According to PET-OMAD-S (machine-learned potential), Ga2Al3InN6 (P1) has a unit-cell volume of 138.4 Å³ and a number of formula units Z of 1.
At the r²SCAN+rVV10 level, In₃NaCl₄ (R3m) shows a unit cell volume (hexagonal axes) of 657.4 Å³ and a number of atoms in the cell of 24.
At the PET-MAD-S 1.6+D3(BJ) (machine-learned potential) level, W2S3Se (Pm) shows a cell volume of 222.7 Å³ and a number of atoms in the cell of 12.
At the DFT (r2SCAN) level, Ba2PbHgO6 (C2/m) shows a unit cell volume of 311.8 Å³ and a number of formula units Z of 2.
According to DFT (PBEsol), GeBi₂Se₂Te₂ (I4̄m2) has a volume of the unit cell of 421.3 Å³ and a number of formula units Z of 2.
According to DFT (PBEsol), InAl₇N₈ (P3̄m1) has a volume of the conventional unit cell (16 atoms) of 145.1 Å³ and a volume per atom of 9.068 Å³.
At the GAM level, Be₂Ge₂PAs₃ (C2) shows a unit-cell volume of 321.2 Å³, a number of formula units Z of 2 and a volume per atom of 20.07 Å³.
At the HSE06+D3(BJ) level, V₂MgBr₆ (C2/m) (remark: not the ground state) shows a unit cell volume (18 atoms) of 446.1 Å³ and a volume per atom of 24.79 Å³.
At the r²SCAN+rVV10 level, InScS₃ (P1̄) shows a volume of the unit cell (10 atoms) of 227.3 Å³.
According to PET-MAD-S 1.6 (machine-learned potential), Ga₂In₂Mg₄SrBa (Amm2) has a volume of the conventional unit cell of 540.1 Å³ and a number of formula units Z of 2.
According to DFT (PBEsol), LuAl2N3 (Imm2) has a unit cell volume (12 atoms) of 146.4 Å³.
According to DFT (r2SCAN), barium cuprate (P3₁21) has a conventional cell volume (Z = 3) of 196.7 Å³.
According to hybrid DFT (HSE06), KRbO (F4̄3m) has a unit cell volume (12 atoms) of 288.1 Å³.
At the HSEsol level, Ga₄Co₅Mn (P4/mmm) (remark: doubtful) shows a cell volume V (Z = 1) of 117.4 Å³.
According to r²SCAN+rVV10, Cr₃B₄ (Immm) has a cell volume V of 112.1 Å³ and a number of atoms in the cell of 14.
According to DFT (PBEsol), barium tritelluride (P4̄2₁m) has a unit cell volume of 263.6 Å³ and a number of atoms in the cell of 8.